double perovskite Ba2ScSbO6 was studied in r2SCAN, where its highest directional κL at 300 K (r2SCAN) equals 8.98 W m-1 K-1.